We ran PET-OMAD-S (machine-learned potential) on Ti2TaAl5 [I4/mmm] and found that its volume of the conventional unit cell is 250.0 Å³ and its number of atoms in the cell is 16.

When layered hexagonal aluminum nitride [P6_3/mmc] is calculated with r2SCAN+rVV10, the volume of the conventional unit cell (4 atoms) is 38.72 Å³ and the volume per atom is 9.680 Å³.

We ran DFT-r2SCAN on Cd4Al6O12S [I-43m] and found that its volume of the conventional unit cell is 691.4 Å³ and its number of formula units Z is 2.

We ran DFT-r2SCAN on LaRu2P2 [Fmmm] and found that its volume of the conventional unit cell (Z = 4) is 356.2 Å³.

When Sn3Ge3N8 [R-3m] is calculated with PET-MAD-S 1.6 (machine-learned potential), the volume of the conventional unit cell (hexagonal axes, 42 atoms) is 484.1 Å³ and the volume per atom is 11.53 Å³.

When La3In2Ga [P-3m1] is calculated with MACE-MPA-0 (machine-learned potential), the volume of the conventional unit cell (6 atoms) is 177.5 Å³ and the volume per atom is 29.59 Å³.

When CuSe3Br [Pmna] is calculated with B3LYP, the volume of the conventional unit cell is 598.8 Å³ and the number of formula units Z is 4.

When YSc2Hf3N6 [C2/m] is calculated with DFT-PBEsol, the volume of the conventional unit cell is 281.1 Å³ and the number of formula units Z is 2.